Formula  Space group  Method  Ba 5d partial density of states at the Fermi level per eV per Ba atom  Pt 5d partial density of states at the Fermi level per eV per Pt atom  Sn 5s partial density of states at the Fermi level per eV per Sn atom  Sn 5p partial density of states at the Fermi level per eV per Sn atom
Ba3PtSn3  C2/m, no. 12  r2SCAN meta-GGA  0.44  0.33  0.025  0.50